With r²SCAN, we obtain for an isolated Zn solute atom in Ta2N (ditantalum nitride) (space group P-31m) a heat of solution of Zn on Ta's site of 1.92 eV, a heat of solution of Zn on Ta's site at saturation of 2.07 eV and a change of volume by one atom of Zn on Ta's site of -0.5 Å³.